Computed values

Calculations on ZrTi2Au (space group P42/mmc) with r²SCAN yield a ΔE_hull of 52 meV/atom, an energy of cohesion of 4.95 eV atom⁻¹, a density of states at the Fermi level of 0.84 per eV per atom, a bare electronic specific heat coefficient γ of 7.88 mJ/(mol K²), a crystal density of 8.81 g/cc and a ΔH_f (incl. SOC) of -0.365 eV atom⁻¹.
With r²SCAN, we obtain for orthorhombic InMgBa3 (space group No. 63) a ΔE_hull of 38 meV/atom, an energy of cohesion of 2.31 eV atom⁻¹, a density of states at the Fermi level of 0.63 per eV per atom, a bare electronic specific heat coefficient γ of 7.50 mJ/(mol K²) and a crystal density of 4.07 g/cc.